{"formula": "TaTe5", "sg": "Cmcm", "xc": "r2SCAN+D4", "net magnetic moment [μB per formula unit]": 0.00}